Simulation summary

compound & symmetry & theory & result \\
\hline
GeSiON2 & P21 & r2SCAN & mean Bader basin volume (Ge) 8.2 Å³; mean Bader basin volume (Si) 3.1 Å³; mean Bader basin volume (O) 18.3 Å³; mean Bader basin volume (N) 17.0 Å³ \\
La2P3 & R-3m & r2SCAN & mean Bader basin volume (La) 21.8 Å³; mean Bader basin volume (P) 24.7 Å³ \\
monoclinic Eu$_{4}$B$_{4}$O$_{11}$F$_{2}$ & C2/c & r2SCAN & mean Bader basin volume (Eu) 14.5 Å³; mean Bader basin volume (B) 1.3 Å³; mean Bader basin volume (O) 12.1 Å³; mean Bader basin volume (F) 12.2 Å³ \\
Rb8Sb2Po & Immm & r2SCAN+rVV10 & mean Bader basin volume (Rb) 33.1 Å³; mean Bader basin volume (Sb) 73.7 Å³; mean Bader basin volume (Po) 75.0 Å³ \\